Crystal; Space group; Method; Result
Na3SnCl6; R3; r2SCAN+rVV10; hole mass (in the ab plane) 23 m_e
C13H11NO; P-1; r2SCAN+rVV10; "hole mass (at 5° from the normal to the bc plane) 4.6 m_e; hole mass (at 14° from the normal to the ab plane) 9.8 m_e"
Ba2CdPuS5; Cmc21; r2SCAN+rVV10; "hole mass (along b) 1.9 m_e; hole mass (along a) 4.9 m_e; hole mass (along c) 7.9 m_e"
LiY2AgTe4; P2/m; r2SCAN+rVV10; "hole mass (along b) 0.30 m_e; hole mass (at 2° from c) 0.35 m_e; hole mass (at 2° from the normal to the bc plane) 0.73 m_e"
Ca2MgO3; P-3m1; r2SCAN; "hole mass (in the ab plane) 2.0 m_e; hole mass (along c) 1.0 m_e"
BaZrTe3; Pnma; r2SCAN+rVV10; "hole mass (along b) 0.32 m_e; hole mass (along a) 0.72 m_e; hole mass (along c) 1.9 m_e"
NaZn3(H2AsO4)(AsO4)2; C2/c; r2SCAN; "hole mass (along b) 1.7 m_e; hole mass (at 12° from c) 1.7 m_e; hole mass (at 12° from the normal to the bc plane) 8.2 m_e"
V6O5F19; P1; r2SCAN+U+rVV10; "hole mass (along [110]) 6.5 m_e; hole mass (along [1−10]) 15 m_e"
YAlGeO5; C2/c; r2SCAN; "hole mass (at 9° from [101]) 1.5 m_e; hole mass (at 12° from [10−1]) 5.8 m_e; hole mass (along b) 6.7 m_e"
beta-Y2NCl3; C2/m; r2SCAN; hole mass (along b) 0.90 m_e
Bi3MnS6; P21/m; r2SCAN; "hole mass (along b) 2.1 m_e; hole mass (at 8° from [101]) 5.2 m_e; hole mass (at 9° from [10−1]) 18 m_e"
La3CuO2S3; Pnma; r2SCAN; "hole mass (along a) 0.33 m_e; hole mass (along b) 2.4 m_e; hole mass (along c) 3.0 m_e"
Rb2LaGdO4; P-3m1; r2SCAN; hole mass (in the ab plane) 5.0 m_e
TlSr2Nb3O10; P4/mmm; r2SCAN; "hole mass (in the ab plane) 2.1 m_e; hole mass (along c) 2.7 m_e"
PbCH5SBr3; Pm; r2SCAN; "hole mass (at 16° from the normal to the ab plane) 0.36 m_e; hole mass (across that direction) 0.21 m_e"
Cs4RuO4; C2/m; r2SCAN+rVV10; "hole mass (at 6° from a) 11 m_e; hole mass (along b) 20 m_e; hole mass (at 6° from the normal to the ab plane) 42 m_e"
C6H6Li2O6; C2/m; r2SCAN+rVV10; "hole mass (at 6° from c) 6.1 m_e; hole mass (along b) 21 m_e; hole mass (at 6° from the normal to the bc plane) 36 m_e"
Na3Cr3MoO8; C2/m; r2SCAN+U; "hole mass (along b) 12 m_e; hole mass (at 17° from a) 21 m_e"
PbZrO3; I4/mcm; r2SCAN; "hole mass (in the ab plane) 1.1 m_e; hole mass (along c) 0.57 m_e"
Na5AuSb2; R-3m; r2SCAN+rVV10; "hole mass (in the ab plane) 0.67 m_e; hole mass (along c) 0.81 m_e"
YO (yttrium(II) oxide); P-3m1; r2SCAN+rVV10; "hole mass (in the ab plane) 4.0 m_e; hole mass (along c) 0.99 m_e"
Rb2LiIrCl6; P-3m1; r2SCAN+rVV10; "hole mass (in the ab plane) 3.7 m_e; hole mass (along c) 2.4 m_e"
AmGe(PO4)2; C2/m; r2SCAN; hole mass (along b) 19 m_e
NbSe2IBr; P-1; r2SCAN+rVV10; "hole mass (at 7° from c) 0.97 m_e; hole mass (at 28° from [1−10]) 2.4 m_e; hole mass (at 8° from the normal to the bc plane) 5.9 m_e"